Computed values

Compound	Symmetry	Functional	Result
trigonal Ba-Mg-Bi compound BaMg<sub>5</sub>Bi<sub>4</sub>	P-3m1	r2SCAN+rVV10	unit cell volume (Z = 1) 306.5 Å³; volume per atom 30.65 Å³
Zn4SeS3	P-43m	LDA	unit cell volume 155.6 Å³; number of formula units Z 1
monoclinic potassium aluminum selenide KAlSe<sub>2</sub>	C2	r2SCAN	unit cell volume (Z = 4) 549.2 Å³
Mn5AgGe4	P21/m	r2SCAN	unit cell volume (20 atoms) 327.0 Å³
cubic copper cobalt oxide Cu<sub>2</sub>CoO<sub>4</sub>	Fd-3m	r2SCAN+U	unit cell volume (56 atoms) 562.8 Å³; volume per atom 10.05 Å³
rhombohedral perovskite CsGeCl<sub>3</sub>	-	r2SCAN	unit cell volume (hexagonal axes, Z = 3) 481.3 Å³
trigonal copper cadmium zinc telluride Cu<sub>3</sub>CdZn<sub>2</sub>Te<sub>6</sub>	P3m1	MACE-MPA-0 (machine-learned potential)	unit cell volume 350.0 Å³; number of atoms in the cell 12; volume per atom 29.17 Å³
tetragonal ordered Sn<sub>0.2</sub>Si<sub>0.8</sub>	I-4m2	GFN1-xTB (tight binding)	unit cell volume 473.6 Å³; number of atoms in the cell 20; volume per atom 23.68 Å³
tetragonal tin hydride SnH<sub>4</sub>	I4/mmm	rev-vdW-DF2	unit cell volume (10 atoms) 116.0 Å³
B32 LiAl	-	HSE06	unit cell volume 253.4 Å³; number of atoms in the cell 16
tetragonal sodium magnesium vanadium oxide NaMg<sub>4</sub>V<sub>3</sub>O<sub>12</sub>	I-42d	r2SCAN	unit cell volume (80 atoms) 904.8 Å³; volume per atom 11.31 Å³
orthorhombic Ba<sub>3</sub>Sc<sub>2</sub>Cu<sub>6</sub>Cd<sub>2</sub>O<sub>5</sub>	Pmm2	r2SCAN	unit cell volume 310.3 Å³; number of formula units Z 1; volume per atom 17.24 Å³
ferroelectric LiNbO<sub>3</sub>	R3c	RPBE	unit cell volume (hexagonal axes) 337.9 Å³; number of formula units Z 6; volume per atom 11.26 Å³
orthorhombic Al<sub>2</sub>Ga<sub>2</sub>SbAs<sub>3</sub>	Cmm2	r2SCAN	unit cell volume 389.6 Å³; number of formula units Z 2
hexagonal Ni-Pd compound NiPd<sub>5</sub>	P-62m	r2SCAN	unit cell volume (Z = 1) 86.94 Å³
rhombohedral Rb-Na-Au compound RbNaAu<sub>5</sub>	R-3m	r2SCAN	unit cell volume (hexagonal axes, Z = 6) 1131 Å³